First-principles data

monoclinic Sr2Bi2O2S3 (C2/m) / r2SCAN meta-GGA / heat of formation -1.73 eV atom⁻¹
orthorhombic NbNiB2 (Pnma) / r²SCAN + SOC (remark: The undoped crystal's own electrons and holes change the coefficient by 10 μV/K or more up to 10²¹ per cm³ at 300 K, up to 10²¹ at 600 K and up to 10²¹ at 900 K, and the second set's often at heavier doping and lower temperature too. Those values, of which some even have their sign reversed, hang on the overlap, and on giving electrons and holes the same relaxation time. r2SCAN can close a real gap) / S (undoped, τ ∝ 1/DOS, 900 K) -4 μV/K
orthorhombic Sr3MgGeN4 (Pnna), 600 K / r2SCAN meta-GGA / median MFP of heat-carrying phonons 16 nm / thermal-conductivity-weighted median phonon group velocity 2.7 km s⁻¹ / median τph (heat carriers) 5.6 ps
tetragonal ordered Mg0.75Hg0.25BeTe2 (P-4) / r²SCAN+rVV10 / heat of formation -0.60 eV atom⁻¹
Ti6CoRh (I4/mmm) / r2SCAN meta-GGA / bulk elastic modulus 139 GPa
monoclinic TlMnNbTe3 (P21/m) / r²SCAN+rVV10 / N(EF) with SOC 0.20 per eV per atom
amorphous Ga39Sn34Zn27 oxide / r²SCAN+rVV10 (remark: a learned potential made the glass; this method failed its lab check; its conductivities tend to be low) / vibrational thermal conductivity at 100 K in the Allen–Feldman model 0.465 W/mK / vibrational thermal conductivity at 150 K in the Allen–Feldman model 0.622 W/mK / vibrational thermal conductivity at 200 K in the Allen–Feldman model 0.730 W/mK / vibrational thermal conductivity at 250 K in the Allen–Feldman model 0.806 W/mK / vibrational thermal conductivity at 400 K in the Allen–Feldman model 0.925 W/mK / vibrational thermal conductivity at 500 K in the Allen–Feldman model 0.961 W/mK
monoclinic Hf2ZrNiPd3As4 (Pm) / r2SCAN meta-GGA / 4d-projected electron count per Pd site in the occupied bands 9.2 / barycentre of the filled part of the Pd 4d band referenced to the Fermi energy -3.79 eV / 4s-projected electron count per As site in the occupied bands 1.5 / barycentre of the filled part of the As 4s band referenced to the Fermi energy -12.15 eV / 4p-projected electron count per As site in the occupied bands 3.7 / barycentre of the filled part of the As 4p band referenced to the Fermi energy -4.26 eV
monoclinic Zn2NiAsO6 (C2/c) / r²SCAN+U and HSE06 / highest polar longitudinal optical phonon frequency 788 1/cm
orthorhombic YCuMg3S5 (Cmcm) / HSE06 hybrid DFT / calculated Eg (direct) 2.81 eV
monoclinic KNaLiBr3 (P21/m) / r²SCAN+rVV10 / electron effective mass 0.39 m_e
trigonal BiPtGaO6 (P-31c) / r2SCAN meta-GGA / zz component of the Bi electric-field-gradient tensor in its principal axis system -7.02 ×10²¹ V/m² / Bi quadrupolar asymmetry parameter ηQ 0.00 / abs(CQ) for Bi 71.6 MHz / highest Bi NQR frequency 11.9 MHz / zz component of the Ga electric-field-gradient tensor in its principal axis system 1.54 ×10²¹ V/m² / Ga quadrupolar asymmetry parameter ηQ 0.00
tetragonal Nb5Co3 (P4/mmm) / r2SCAN meta-GGA / maximum on-site magnetic moment 1.70 μB / magnetization 0.48 T / unsigned degree of spin polarisation at EF 30 % / lowest energy among non-FM spin configurations, referenced to FM 25 meV per magnetic atom
polar orthorhombic HfO2 (Pca21), Ti(Hf)-F(O) associate / HSE06 hybrid DFT / binding energy of the complex for EF = Ev + Eg/2 (> 0 is attractive) 0.17 eV / binding energy of the complex for neutral pair from neutral constituents (> 0 is attractive) 2.46 eV
cubic Hf4Ru7As6 (Im-3m) / r2SCAN meta-GGA / heat of formation -0.71 eV atom⁻¹
rhombohedral LiRhS2 (R-3m) / TPSSh / calculated Eg 1.72 eV
monoclinic Nb10Mo (C2/m) / HSE06 hybrid DFT / atomic volume 17.6 Å³ per atom
monoclinic ScAu6In (C2/m) / r2SCAN meta-GGA / colour parameter L* 84 / CIELAB a* (+ red, − green) 1 / b* coordinate in CIELAB colour space 5 / CIELAB chroma C* 5
monoclinic CaAg2PdF6 (C2/m), electrons as charge carriers / r²SCAN + SOC (remark: The undoped crystal's own electrons and holes change the coefficient by 10 μV/K or more up to 10¹⁸ per cm³ at 900 K, and the second set's often at heavier doping and lower temperature too. Those values hang on the gap, and on giving electrons and holes the same relaxation time. r2SCAN usually makes a gap too narrow. HSE06 gives these bands a gap of 3.35 eV; The electrons are so heavy that they may hop rather than move in bands, which the calculation assumes) / (S²σ/τ)_max at room temperature 8.9 ×10¹⁰ W/(m K² s) / (S²σ/τ)_max at T = 600 K 7.1 ×10¹⁰ W/(m K² s) / (S²σ/τ)_max at T = 900 K 5.4 ×10¹⁰ W/(m K² s)
tetragonal ordered Sr0.5Ca0.5NiO2 (I4/mmm) / DFT (PBEsol) / electronic DOS in a window of about ±0.2 eV centered on the Fermi energy 0.675 states/eV per atom / spin polarisation in the vicinity of the Fermi level -51.79 % / largest single-site spin moment (m_max) 0.309 μB
monoclinic Ca2Ni2Zn3 (C2/m) / r2SCAN meta-GGA / superconducting critical temperature Tc at μ* = 0.10 0.16 K / superconducting critical temperature Tc at μ* = 0.16 0.00 K
orthorhombic Ba2Ti5O9 (Pmm2) / r²SCAN+U / calculated Eg (direct) 0.39 eV
trigonal AgAsF6 (P-31c) / r2SCAN meta-GGA / highest polar longitudinal optical phonon frequency 729 1/cm
orthorhombic La2MgO4 (Cmce) / r2SCAN meta-GGA / zz component of the La electric-field-gradient tensor in its principal axis system -16.2 ×10²¹ V/m² / La quadrupolar asymmetry parameter ηQ 0.24 / abs(CQ) for La 80.8 MHz / highest La NQR frequency 17.2 MHz / zz component of the Mg electric-field-gradient tensor in its principal axis system 3.28 ×10²¹ V/m² / Mg quadrupolar asymmetry parameter ηQ 0.10
NbC(100)/AgScSe2(10-10) / r²SCAN+rVV10 / shortest film–substrate distance 2.29 Å / interface dipole potential step ΔV -1.61 eV
(11-20)-oriented trigonal RbLiPdF6 surface (P312), film 10.5 angstroms in thickness / BEEF-vdW (remark: doubtful: it includes the strain energy of another functional's geometry) / surface energy σ 0.80 J m-2
tetragonal PdPtZn2 (P4/mmm) / r2SCAN meta-GGA / imaginary part of the dielectric constant due to interband transitions at 0.5 eV 24 / imaginary part of the dielectric constant due to interband transitions at 0.75 eV 20 / imaginary part of the dielectric constant due to interband transitions at 1 eV 13 / imaginary part of the dielectric constant due to interband transitions at 1.25 eV 13 / imaginary part of the dielectric constant due to interband transitions at 1.5 eV 12 / imaginary part of the dielectric constant due to interband transitions at 2 eV 12
orthorhombic Sc2S3 (Fddd) / r²SCAN+rVV10 / κL along the highest-κ direction at room temperature (r2SCAN, BTE) 6.10 W/mK
monoclinic Cs5OBr2 (C2) / r²SCAN+rVV10 / convex hull distance ΔE_hull 94 meV per atom / cohesive energy 2.62 eV atom⁻¹ / volumetric mass density 3.27 g/cm^3
cubic Ca12Zn6Sn (Im-3) / r2SCAN meta-GGA / colour parameter L* 82 / CIELAB a* (+ red, − green) 1 / b* coordinate in CIELAB colour space 1 / CIELAB chroma C* 2
Ba4SiBr4 (C2/m) / r2SCAN meta-GGA / bandgap (r2SCAN, SOC not included) 0.72 eV
beta-GaS (P63/mmc) / r²SCAN+rVV10 / interlayer sliding barrier 1.35 meV/Å^2